Formula; Space group; Functional; Result
Cd3BeSeTe3; R3m; GGA-PBEsol; volume of the unit cell (hexagonal axes, Z = 3) 707.5 Å³
In2NiPd; Fm-3m, cubic; r²SCAN; "volume of the unit cell 262.1 Å³; number of atoms in the cell 16"
SnCdLi2Te4; I-42m, tetragonal; r²SCAN; "volume of the unit cell (Z = 2) 527.9 Å³; volume per atom 32.99 Å³"
NaCl-type tin(II) telluride; -; vdW-DF2; volume of the unit cell (8 atoms) 297.0 Å³